Computed values

crystal  symmetry  case  expt.  method  S(298.15 K) [J/(mol K)]
hexagonal lithium iodate (LiIO3)  -  -  -  PET-OMAD-S (machine-learned potential)  107.95
Ga2BP3  #156  -  -  PET-OMAD-S (machine-learned potential)  131.64
Ba2NCl  R-3m  -  -  DFT-LDA  159.68
TiHfC2  #123  -  -  GGA-PBEsol  65.24
Ta2NbN3  P-6m2  -  -  GGA-PBEsol  96.66
AgAl3  #139  -  -  PET-OMAD-S (machine-learned potential)  135.80
Lu  P63/mmc  at 0.5 GPa  Lu (hexagonal, P63/mmc) at ambient pressure: standard entropy 51 J/(mol K) (298 K)  GGA-PBEsol  49.80
alpha-trimagnesium dibismuthide (Mg3Bi2)  -  -  standard entropy 191.9 J/(mol K) (298 K)  GGA-PBEsol  209.10
delafossite copper scandium oxide (CuScO2)  #166  -  -  GGA-PBEsol  88.56
lanthanum scandium oxide (LaScO3)  #187  -  -  PET-OMAD-S (machine-learned potential)  115.55
D022 TaGa3  -  -  -  PET-OMAD-S (machine-learned potential)  144.48
NaAlSi  #129  at 2 GPa  -  GGA-PBEsol  80.67
WMo3  #123  -  -  GGA-PBEsol  118.72
MgCdS2  #156  -  -  GGA-PBEsol  125.28
BaAuAs  #194  -  -  PET-OMAD-S (machine-learned potential)  141.69
BeZnS2  #160  -  -  GGA-PBEsol  88.44
2H-copper indium oxide (CuInO2)  -  -  -  PET-OMAD-S (machine-learned potential)  100.64
ScAlN2  R3m  -  -  PET-OMAD-S (machine-learned potential)  54.16
Hf3ZrN4  #123  -  -  GGA-PBEsol  170.56
SnSiGe2  #115  -  -  PET-OMAD-S (machine-learned potential)  134.96
AlB2-type zirconium boride (ZrB2)  -  at 10 GPa  ZrB2 (P6/mmm) at ambient pressure: standard entropy 35.9 J/(mol K) (298 K)  PET-OMAD-S (machine-learned potential)  35.52
TaMoC2  P-3m1  -  -  PET-OMAD-S (machine-learned potential)  73.92
B2AlN3  #156  -  -  GGA-PBEsol  37.770
GaAlN2  R-3m  -  -  GGA-PBEsol  58.84
NaNbO2  #194  -  -  GGA-PBEsol  65.92
wurtzite zinc telluride (ZnTe)  #186  -  ZnTe (zincblende, F-43m): standard entropy 77.8 J/(mol K) (298 K)  PET-OMAD-S (machine-learned potential)  82.30
ruthenium metal (Ru)  -  at 9 GPa  Ru (hcp, P63/mmc) at ambient pressure: standard entropy 28.53 J/(mol K) (298 K)  GGA-PBEsol  26.28
CaZn2P2  #164  -  -  GGA-PBEsol  148.30
In3P2As  #156  -  -  PET-OMAD-S (machine-learned potential)  207.48
CaCd2Sb2  #164  -  -  PET-OMAD-S (machine-learned potential)  226.70
alpha-copper(I) gallium oxide (CuGaO2)  -  at 5 GPa  CuGaO2 (R-3m) at ambient pressure: standard entropy 83.3 J/(mol K) (298 K)  PET-OMAD-S (machine-learned potential)  83.24
wurtzite CdSe  P63mc  -  standard entropy 86.76 J/(mol K) (α, 298.15 K, low-temperature calorimetry)  PET-OMAD-S (machine-learned potential)  87.00